Computed values

Task: estimate the r2SCAN result for NaH₃Se₂O₆ (P2₁/c).
Answer: energy separation ΔE to the next valence band 0.00 eV

Q: What does r2SCAN give for ErTmO₂Se (P2₁/m)?
A: The energy separation ΔE to the next valence band is 0.10 eV.